Computed values

[DFT (r2SCAN)] orthorhombic Sc2GeSe in Pmmn: NN Sc–Ge separation = 2.67 angstrom, NN Sc–Se separation = 2.75 angstrom
[DFT (r2SCAN)] Yb5Pt3 in P63/mcm: NN Yb–Pt separation = 2.86 angstrom
[DFT (r2SCAN)] tetragonal ScMgPt5Si2 in P4/mmm: dNN(Si–Si) = 2.28 angstrom, NN Pt–Si separation = 2.35 angstrom, NN Mg–Pt separation = 2.84 angstrom, NN Sc–Si separation = 3.06 angstrom
[r2SCAN+rVV10] rhombohedral TlIBr2 in R-3m: NN I–Br separation = 2.72 angstrom, NN Tl–Br separation = 3.27 angstrom
[DFT (r2SCAN)] La2Ir3AgAs4 in P-4m2: NN Ir–As separation = 2.46 angstrom, NN Ag–As separation = 2.62 angstrom, NN La–As separation = 3.28 angstrom
[r2SCAN+rVV10] monoclinic C16H12I2MnN8 in C2/c: NN C–H separation = 1.08 angstrom, NN C–N separation = 1.32 angstrom, NN Mn–N separation = 2.27 angstrom, NN H–I separation = 2.79 angstrom
[DFT (r2SCAN)] MgSn2 in R-3m: dNN(Sn–Sn) = 3.01 angstrom, NN Mg–Sn separation = 3.06 angstrom
[r2SCAN+rVV10] triclinic AuCl2 in P-1: NN Au–Cl separation = 2.30 angstrom
[DFT (r2SCAN)] rhombohedral ZrMnZn17 in R3m: dNN(Zn–Zn) = 2.45 angstrom, NN Mn–Zn separation = 2.80 angstrom, NN Zr–Zn separation = 3.03 angstrom
[r2SCAN+rVV10] triclinic C26H28O4 in P-1: NN C–H separation = 1.08 angstrom, dNN(C–C) = 1.35 angstrom, NN C–O separation = 1.42 angstrom
[DFT (r2SCAN)] tetragonal LaCeSe2F2 in P4mm: NN Ce–F separation = 2.59 angstrom, NN La–F separation = 2.59 angstrom, NN Ce–Se separation = 3.06 angstrom
[DFT (r2SCAN)] cubic V7Ni in Im-3m: NN V–Ni separation = 2.56 angstrom, dNN(V–V) = 2.56 angstrom
[DFT (r2SCAN)] tetragonal Ti4VH10 in I4/m: NN V–H separation = 1.87 angstrom, NN Ti–H separation = 1.90 angstrom
[DFT (r2SCAN)] hexagonal Sc3NiIr2Al3 in P-62m: NN Ni–Al separation = 2.48 angstrom, NN Ir–Al separation = 2.63 angstrom, NN Sc–Ni separation = 2.76 angstrom
[r2SCAN+rVV10] rhombohedral TlPuTe2 in R-3m: NN Pu–Te separation = 3.15 angstrom, NN Tl–Te separation = 3.45 angstrom
[DFT (r2SCAN)] tetragonal YbBi2O4I in P4/mmm: NN Bi–O separation = 2.23 angstrom, NN Yb–O separation = 2.36 angstrom, NN Bi–I separation = 3.64 angstrom
[DFT (r2SCAN)] IrZnIn2 in P63/mmc: NN Ir–Zn separation = 2.57 angstrom, NN Ir–In separation = 2.85 angstrom
[DFT (r2SCAN)] tetragonal Y3ScCu4 in P4/mmm: NN Sc–Cu separation = 2.80 angstrom, NN Y–Cu separation = 2.97 angstrom
[DFT (r2SCAN)] orthorhombic La5AgZn2 in Ibam: dNN(Zn–Zn) = 2.52 angstrom, NN La–Zn separation = 3.06 angstrom, NN La–Ag separation = 3.21 angstrom
[DFT (r2SCAN)] Ca3MgIn12 in P4/mmm: dNN(In–In) = 3.21 angstrom, NN Mg–In separation = 3.21 angstrom, NN Ca–In separation = 3.30 angstrom
[r2SCAN+rVV10] orthorhombic La2PbSb in Cmcm: NN La–Sb separation = 3.14 angstrom, dNN(Pb–Pb) = 3.27 angstrom
[DFT (r2SCAN)] monoclinic Sr2Mg3Ag2 in C2/m: NN Mg–Ag separation = 2.86 angstrom, NN Sr–Ag separation = 3.25 angstrom
[r2SCAN+U] tetragonal Pb2TiVO6 in I4mm: NN V–O separation = 1.66 angstrom, NN Ti–O separation = 1.73 angstrom, NN Pb–O separation = 2.43 angstrom
[r2SCAN+rVV10] orthorhombic CsTbZnSe3 in Cmcm: NN Zn–Se separation = 2.43 angstrom, NN Tb–Se separation = 2.86 angstrom, NN Cs–Se separation = 3.60 angstrom
[r2SCAN+rVV10] rhombohedral GaSiSe in R-3m: dNN(Si–Si) = 2.33 angstrom, NN Ga–Si separation = 2.39 angstrom, NN Ga–Se separation = 2.47 angstrom
[DFT (r2SCAN)] K2PtO2 in Immm: NN Pt–O separation = 2.06 angstrom, NN K–O separation = 2.77 angstrom
[DFT (r2SCAN)] tetragonal BaPd2SbAs in I4/mmm: NN Pd–As separation = 2.55 angstrom, NN Pd–Sb separation = 2.77 angstrom, NN Ba–As separation = 3.45 angstrom
[DFT (r2SCAN)] orthorhombic TlFe2Se2 in Cmcm: NN Fe–Se separation = 2.49 angstrom, NN Tl–Se separation = 3.31 angstrom
[DFT (r2SCAN)] Hf6BBi2 in P-62m: NN Hf–B separation = 2.53 angstrom, NN Hf–Bi separation = 3.01 angstrom
[DFT (r2SCAN)] hexagonal Zr5FeSb3 in P63/mcm: NN Zr–Fe separation = 2.69 angstrom, dNN(Zr–Zr) = 2.90 angstrom, NN Zr–Sb separation = 2.95 angstrom
[DFT (r2SCAN)] tetragonal Pd5CuZn4 in P4/mmm: NN Pd–Zn separation = 2.59 angstrom, NN Pd–Cu separation = 2.61 angstrom
[DFT (r2SCAN)] orthorhombic Li3AlAs2 in Ibam: NN Al–As separation = 2.48 angstrom, NN Li–As separation = 2.59 angstrom